Calculated properties

| crystal | symmetry | functional | result |
|---|---|---|---|
| HfTiPd2Sn2 | Pm | r2SCAN meta-GGA | hole effective mass at 15° from the a axis 0.93 m_0; hole effective mass along [010] 0.96 m_0; hole mass 15° off the ab-plane normal 0.97 m_0 |
| alpha-GaLi5O4 | - | r2SCAN meta-GGA | hole effective mass along the c axis 4.2 m_0; hole effective mass along a 4.3 m_0; hole effective mass along [010] 4.5 m_0 |
| Rb4PoO4 | P-1, #2 | r2SCAN meta-GGA | mh at 17° to [001] 8.6 m_0; hole effective mass at 16° from the normal to the ac plane 28 m_0; hole effective mass at 14° from the a axis 46 m_0 |
| CsLi2AcBi2 | P-3m1 | r²SCAN+rVV10 | effective mass of holes in the a–b plane 0.28 m_0; hole effective mass along the c axis 2.7 m_0 |